ScAl2BC2O2 [P-3m1] by DFT (r2SCAN) → net magnetic moment 0.00 μB/atom